According to r2SCAN, rhombohedral ScInB2O6 (R-3) has a phonon cut-off frequency ν_max of 1386 cm-1, a highest long-wavelength LO phonon frequency ωLO of 1386 cm-1, a centroid of the phonon DOS of 531 cm-1, a first-moment Debye temperature of 1018 K, a maximum phonon gap of 281 cm-1 and a ZPVE of 98.7 meV/atom.